When TiRuSi (Pnma, no. 62) is calculated with PET-OMat-S (machine-learned potential), the cell volume (12 atoms) is 174.8 Å³.
When Ta$_{3}$Te$_{5}$Se (Cm, no. 8) is calculated with DFT (PBE), the cell volume is 459.0 Å³ and the number of atoms in the cell is 18.
We ran GFN1-xTB (tight binding) on Al$_{4}$NPAs$_{2}$ (R3m, no. 160) and found that its cell volume (hexagonal axes, Z = 3) is 462.7 Å³ and its volume per atom is 19.28 Å³.
When rocksalt lithium chloride (Fm-3m, no. 225) is calculated with r2SCAN+D3, the unit-cell volume is 129.6 Å³, the number of formula units Z is 4 and the volume per atom is 16.20 Å³.
When LiY$_{2}$B$_{6}$ (P4/mbm, no. 127) is calculated with DFT (PBE), the volume of the conventional unit cell (18 atoms) is 194.0 Å³.
When tetragonal silicon disulfide (I-42d, no. 122) is calculated with DFT (r2SCAN), the unit cell volume is 268.3 Å³ and the number of formula units Z is 4.
We ran PBE+D4 on cinnabar-type mercury selenide and found that its cell volume (6 atoms) is 155.5 Å³.
When CuLi$_{4}$ (I4/m, no. 87) is calculated with DFT (r2SCAN), the unit cell volume is 159.3 Å³, the number of formula units Z is 2 and the volume per atom is 15.93 Å³.